First-principles data

| compound | symmetry | functional | remark | total magnetic moment [μB per formula unit] |
|---|---|---|---|---|
| TiNiSi-type MnCoSi | - | PBEsol+SOC | - | 3.54 |
| AmIrH6 | R-3m, #166 | r2SCAN meta-GGA | - | 6.0 |
| In2GeO2N2 | Imma | r2SCAN+rVV10 | - | 0.00 |
| Pr2O3 | P6/mmm | HSE06 hybrid DFT | another spin order may be lower | 4.00 |
| Hf2VN3 | P-3m1, #164 | r2SCAN meta-GGA | - | 0.00 |
| Mg2RuPtCu4 | I4/mmm, #139 | WC | - | 0.00 |
| NaSr4N2I3 | R-3m, #166 | r2SCAN meta-GGA | - | 0.00 |
| Hf4Ni4Si7 | I4/mmm, #139 | DFT (PBE) | - | 0.00 |
| Th2ScH6 | Immm, #71 | r2SCAN+rVV10 | - | 0.00 |
| IrCo2Ni | Pmmm, #47 | DFT (PBE) | not the ground state | 4.07 |
| Au4MnSe4 | I-42m, #121 | r2SCAN meta-GGA | another spin order may be lower | 3.96 |
| Sc2Hf3Si3C | P6_3/mcm, #193 | r2SCAN meta-GGA | - | 0.00 |
| SrTiInSi2 | P-1 | r2SCAN meta-GGA | - | 0.00 |
| Zn2In2O5 | R3m, #160 | r2SCAN meta-GGA | - | 0.00 |
| MnFeCo3Ni3 | Pmm2, #25 | vdW-DF | another spin order may be lower | 10.53 |
| CrTaSe2Te2 | P-6m2, #187 | DFT-LDA | not the ground state | 1.87 |
| EuRuGeSi | P2_1/m, #11 | r2SCAN meta-GGA | - | 0.00 |
| BaRbFe4As4 | Cmmm, #65 | DFT-LDA | - | 0.00 |
| CaPbCl4 | I4_1/amd, #141 | r2SCAN+rVV10 | - | 0.00 |
| Cs2GeI2Cl2 | Cmcm, #63 | r2SCAN+rVV10 | - | 0.00 |
| FeCo3PdNi3 | P-4m2, #115 | DFT (PBEsol) | another spin order may be lower | 9.76 |
| V2O5 (vanadia) | Pnma, #62 | HSE06+D3 | - | 0.00 |
| BaMg4O5 | I-4 | r2SCAN meta-GGA | - | 0.00 |
| BaLa2MnS5 | I4/mcm, #140 | r2SCAN meta-GGA | - | 0.00 |